Calculated properties

formula & symmetry & method & bulk modulus [GPa] \\
\hline
CuAg5Zn4Al2 & Pmm2, orthorhombic & GGA-PBEsol & 114 \\